{"formula": "BaSnF4", "sg": "P21/c", "xc": "r2SCAN meta-GGA", "unit cell volume (Z = 4) [Å³]": 475.9}
{"formula": "lithium azide (LiN3)", "sg": "#12", "xc": "r2SCAN meta-GGA", "unit cell volume [Å³]": 85.52, "number of formula units Z": 2, "volume per atom [Å³]": 10.69}
{"formula": "BaMo4O16P2", "sg": "#121", "xc": "r²SCAN+U", "unit cell volume [Å³]": 628.8, "number of formula units Z": 2, "volume per atom [Å³]": 13.67}
{"formula": "titanium tin antimonide (TiSnSb)", "sg": "#70", "xc": "DFT (PBEsol)", "unit cell volume [Å³]": 1015, "number of atoms in the cell": 48}
{"formula": "tantalum vanadium carbide (TaV2C)", "sg": "#63", "xc": "r2SCAN meta-GGA", "unit cell volume [Å³]": 188.5, "number of atoms in the cell": 16, "volume per atom [Å³]": 11.78}
{"formula": "cubic antiperovskite K3IO", "xc": "PBE+D3(BJ)", "unit cell volume [Å³]": 147.0, "number of formula units Z": 1}
{"formula": "intermetallic TaMoNiPt", "sg": "#47", "xc": "DFT (PBEsol)", "unit cell volume (Z = 1) [Å³]": 57.58}
{"formula": "lead titanium tin oxide (Pb2TiSnO6)", "sg": "#25", "xc": "MACE-MPA-0 (machine-learned potential)", "unit cell volume [Å³]": 137.3, "number of formula units Z": 1, "volume per atom [Å³]": 13.73}
{"formula": "intermetallic CuZr", "sg": "#221", "xc": "PET-OMat-S (machine-learned potential)", "unit cell volume (Z = 1) [Å³]": 34.80}
{"formula": "intermetallic LaPtAu2", "sg": "#15", "xc": "r²SCAN+rVV10", "unit cell volume (16 atoms) [Å³]": 340.5, "volume per atom [Å³]": 21.28}
{"formula": "tetragonal SrZrO3", "sg": "I4/mcm", "xc": "rigid-ion Morse (force field)", "unit cell volume [Å³]": 282.4, "number of formula units Z": 4}
{"formula": "intermetallic ZrTi2Os3", "sg": "#164", "xc": "PET-OMAD-S (machine-learned potential)", "unit cell volume (Z = 1) [Å³]": 91.96}